- Hg3ZnS4 [P-43m]: r²SCAN+rVV10 cell volume V 190.9 Å³, number of formula units Z 1, volume per atom 23.86 Å³